DFT results

r²SCAN predicts that cobalt rhodium antimonide (CoRhSb₂) (P3̄m1, no. 164) has a reflectivity at 450 nm of 40 %, a reflectivity at 550 nm of 48 %, a reflectivity at 633 nm of 53 % and a reflectivity at 650 nm of 54 %.
r²SCAN predicts that B₄C₃Ni₄Y₃ (I4/mmm, no. 139) has a reflectivity at 450 nm of 52 %, a reflectivity at 550 nm of 50 %, a reflectivity at 633 nm of 51 % and a reflectivity at 650 nm of 51 %.
r²SCAN predicts that CaScCo4 (F-43m) has a reflectivity at 450 nm of 55 %, a reflectivity at 550 nm of 62 %, a reflectivity at 633 nm of 64 % and a reflectivity at 650 nm of 63 %.
r²SCAN gives the Mg-Cu-Au compound MgCu₂Au₆ (C2/m, no. 12) a reflectivity at 450 nm of 51 %, a reflectivity at 550 nm of 62 %, a reflectivity at 633 nm of 81 % and a reflectivity at 650 nm of 84 %.
r²SCAN gives the Sc-Pd-Cu compound Sc₄Pd₃Cu (P4/mmm, no. 123) a reflectivity at 450 nm of 23 %, a reflectivity at 550 nm of 38 %, a reflectivity at 633 nm of 58 % and a reflectivity at 650 nm of 62 %.
r²SCAN gives the Cr-Ni compound Cr₃Ni (Cmmm, no. 65) a reflectivity at 450 nm of 55 %, a reflectivity at 550 nm of 54 %, a reflectivity at 633 nm of 56 % and a reflectivity at 650 nm of 57 %.
r²SCAN gives Sr2Pt2Ge (Fdd2) a reflectivity at 450 nm of 45 %, a reflectivity at 550 nm of 48 %, a reflectivity at 633 nm of 55 % and a reflectivity at 650 nm of 56 %.
r²SCAN gives the Zr-Rh-Ga compound ZrRhGa₄ (Cmcm, no. 63) a reflectivity at 450 nm of 55 %, a reflectivity at 550 nm of 57 %, a reflectivity at 633 nm of 57 % and a reflectivity at 650 nm of 57 %.
r²SCAN gives the Fe-Ir-Zn compound FeIrZn (Imm2, no. 44) a reflectivity at 450 nm of 55 %, a reflectivity at 550 nm of 55 %, a reflectivity at 633 nm of 56 % and a reflectivity at 650 nm of 57 %.
r²SCAN gives Ba3LaAu2Ga6 (P6/mmm) a reflectivity at 450 nm of 34 %, a reflectivity at 550 nm of 52 %, a reflectivity at 633 nm of 53 % and a reflectivity at 650 nm of 54 %.
r²SCAN predicts that the Sr-Ca-Mg-In compound SrCaMg₂In₂ (P3̄m1, no. 164) has a reflectivity at 450 nm of 51 %, a reflectivity at 550 nm of 53 %, a reflectivity at 633 nm of 59 % and a reflectivity at 650 nm of 58 %.
r²SCAN gives La6RuIr2Au (R3) a reflectivity at 450 nm of 49 %, a reflectivity at 550 nm of 49 %, a reflectivity at 633 nm of 48 % and a reflectivity at 650 nm of 48 %.